DFT results

Calculations on Co₂Fe₈Si (space group C2/m) with DFT (r2SCAN) yield an elastic stiffness constant C44 of 128 GPa, an elastic stiffness constant C55 of 116 GPa, an elastic stiffness constant C66 of 135 GPa, an elastic stiffness constant C15 of 41.8 GPa, an elastic stiffness constant C25 of 3.2 GPa and an elastic stiffness constant C35 of -40.4 GPa.

With DFT (r2SCAN), we obtain for the 119Sn Mössbauer spectrum of Sn₂Cu₂La (space group P4/nmm) an average isomer shift relative to CaSnO₃ or SnO₂ of 1.82 mm/s.

With PET-MAD-S 1.6 (machine-learned potential), we obtain for Sr6Cu2AuBi3 (space group Immm) a lowest optical-branch frequency at the BZ center (negative for an imaginary mode) of 25.02 cm-1.

With MS-PBEl, we obtain for ZnHf₄C₂S (space group P6̄m2) (remark: doubtful: it includes the strain energy of another functional's geometry) a formation energy of -0.96 eV/atom.

With r²SCAN+U, we obtain for MnCaO₃(012) (space group Pnma) a surface energy of 1.62 J/m2.

With hybrid DFT (HSE06), we obtain for H in an interstitial position in In₂GeSe (space group I4̄2d) a (+/0) donor level above the valence band of 0.49 eV and a (+/0) donor level below the conduction band of 0.00 eV.

Calculations on KNaSe (space group Cmme) with MACE-MPA-0 (machine-learned potential) yield a formation energy of -0.91 eV/atom.

Calculations on VNaK₂OF₅ (space group I4mm) with r²SCAN+U yield an avg. Bader vol. (K) of 18.6 Å^3, an avg. Bader vol. (Na) of 7.4 Å^3, an avg. Bader vol. (V) of 6.8 Å^3, an avg. Bader vol. (O) of 15.7 Å^3 and an avg. Bader vol. (F) of 14.7 Å^3.

Calculations on InCe₃Tl₄Se₈ (space group R3̄m) with r²SCAN+rVV10 yield an electronic DOS at the Fermi energy of 0.33 per eV per atom.

Calculations on SnAl₂Ni₈ (space group C2/m) with DFT (r2SCAN) yield a plasma frequency ωp of 4.04 eV, a Fermi-surface rms average of vF of 3.11 ×10⁵ m/s, a resistivity–mean free path product (ρλ) of 10.3 ×10⁻¹⁶ Ω m², a smallest intraband plasma frequency of 3.82 eV, a largest principal value of ωp of 4.30 eV and a ρλ along the most favorable axis of 9.33 ×10⁻¹⁶ Ω m².

Calculations on InPtTi (space group P6₃/mmc) with DFT (PBEsol) yield a density of electronic states g(E) within roughly 0.4 eV on either side of the Fermi level of 0.725 states/eV per atom.

With DFT (r2SCAN), we obtain for TaIrMgO₆ (space group P4₂nm) (calculated at 600 K) a phonon frequency at 50% of cumulative κ_lat (grain size 100 nm) of 73 cm-1 and a phonon frequency at 90% of cumulative κ_lat (grain size 100 nm) of 214 cm-1.

Calculations on NiMo₂TiP₄ (space group P3̄m1) with DFT (r2SCAN) yield a plasma frequency ωp of 2.55 eV, a Fermi-surface rms average of vF of 3.00 ×10⁵ m/s, a resistivity–mean free path product (ρλ) of 25.2 ×10⁻¹⁶ Ω m², a smallest intraband plasma frequency of 2.54 eV, a largest principal value of ωp of 2.57 eV and a ρλ along the most favorable axis of 23.9 ×10⁻¹⁶ Ω m².

With DFT (r2SCAN), we obtain for Pd₇Se₄ (space group P2₁2₁2) an average volume per atom of 17.6 A^3/atom.

With DFT (r2SCAN), we obtain for AgMg₃Y₄ (space group P4/mmm) a mean Bader effective charge QB of Y of 1.15 e, a mean Bader effective charge QB of Mg of -0.89 e and a mean Bader effective charge QB of Ag of -1.93 e.

Experimentally, AlLiNa2H6 (Fm-3m) has a density of 1.405 g/cm³. Calculations on AlLiNa₂H₆ (space group R3̄) with DFT (r2SCAN) yield an energy above the hull (EAH) of 0.0 meV per atom, an E_coh of 2.44 eV/atom and a mass density of 1.47 g/cm³.